Computed values

Formula, Space group, Method, Incompressibility [GPa]
Zr2NbRu3, #65, r²SCAN, 209
eulytite (Bi4Si3O12), -, r2SCAN+D3, 71
BaNiN, P42/mmc, GGA-PBEsol, 99
Y2RhPt3Ge4, #115, r²SCAN, 150
SmScSi, #139, r²SCAN, 75
TiCoGe, #189, r²SCAN, 168
ZrTi2V2N5, #139, PET-OMat-S (machine-learned potential), 243
Ta6MoPd, I4/mmm, r²SCAN, 219